Simulation summary

PbSnSe2 (space group R-3m) by optB88-vdW => unit cell volume (hexagonal axes) 359.8 Å³, number of formula units Z 3
RbBaCl3 (space group R-3) by PBEsol => unit cell volume (hexagonal axes) 1147 Å³, number of atoms in the cell 30
YCu2Al (space group R-3m) by r2SCAN => unit cell volume (hexagonal axes) 209.5 Å³, number of formula units Z 3, volume per atom 17.46 Å³
Ta3NiSi4 (space group Pm) by r2SCAN => unit cell volume (8 atoms) 116.3 Å³, volume per atom 14.54 Å³
NaMgF3 (sodium magnesium fluoride) (space group Cmcm) by r2SCAN => unit cell volume 218.0 Å³, number of atoms in the cell 20
Pt4SiGe3 (space group Pm) by optB88-vdW => unit cell volume 135.7 Å³, number of formula units Z 1, volume per atom 16.96 Å³
TlPaO3 (space group Fd-3m) by r2SCAN => unit cell volume 1523 Å³, number of formula units Z 16
CsO (cesium peroxide) (space group Immm) by MACE-MPA-0+D3(BJ) (machine-learned potential) => unit cell volume 218.4 Å³, number of atoms in the cell 8